LDA gives BaVSb2 (space group I4/mmm) a total magnetic moment of 0.00 μB per formula unit. HSE06+D3 predicts that orthorhombic LuFeO3 (space group Pnma) (remark: in its own antiferromagnetic order) has a magnetic moment per formula unit of 0.00 μB.